First-principles data

crystal, space group, theory, result
BiSn2O6, "P42/mnm, No. 136", r²SCAN+rVV10, charge-current spin polarization Pj (majority spin positive) 0.00 %; r.m.s. velocity on the Fermi surface 3.26 10⁵ m/s; ħω_p (minimum over directions) 1.11 eV; resistivity × mean free path (ρλ) 34.7 10⁻¹⁶ Ω m²; minimum ρλ over the transport axes 25.3 10⁻¹⁶ Ω m²; resistivity–mean free path product along the least favorable axis 134.6 10⁻¹⁶ Ω m²
ZrGe2, Cmcm, r2SCAN, charge-current spin polarization Pj (majority spin positive) 0.00 %; ħω_p (minimum over directions) 2.17 eV; ωp (maximum over directions) 4.01 eV; resistivity × mean free path (ρλ) 25.6 10⁻¹⁶ Ω m²; minimum ρλ over the transport axes 19.2 10⁻¹⁶ Ω m²; resistivity–mean free path product along the least favorable axis 55.0 10⁻¹⁶ Ω m²
LiY2Au6, I4/mmm, r2SCAN, charge-current spin polarization Pj (majority spin positive) 0.00 %; ħω_p (minimum over directions) 4.57 eV; ωp (maximum over directions) 4.72 eV; resistivity × mean free path (ρλ) 18.4 10⁻¹⁶ Ω m²; minimum ρλ over the transport axes 18.0 10⁻¹⁶ Ω m²; resistivity–mean free path product along the least favorable axis 19.2 10⁻¹⁶ Ω m²
ScPo, P63/mmc, r2SCAN, charge-current spin polarization Pj (majority spin positive) 0.00 %; ħω_p (minimum over directions) 2.03 eV; ωp (maximum over directions) 3.01 eV; resistivity × mean free path (ρλ) 28.2 10⁻¹⁶ Ω m²; minimum ρλ over the transport axes 20.7 10⁻¹⁶ Ω m²; resistivity–mean free path product along the least favorable axis 34.4 10⁻¹⁶ Ω m²